When half-Heusler CuCdSb is calculated with r²SCAN with the coupling to phonons, the γ (r2SCAN) is 2.53 mJ/(mol K²).